First-principles data

| Crystal | Space group | System | Functional | Volume change on inserting one H atom [Å^3] | ΔM_tot of the cell on adding one H atom [μB] |
|---|---|---|---|---|---|
| NiCu2Al3 | P-3m1 | H_i | r2SCAN meta-GGA | 4.5 | 0.00 |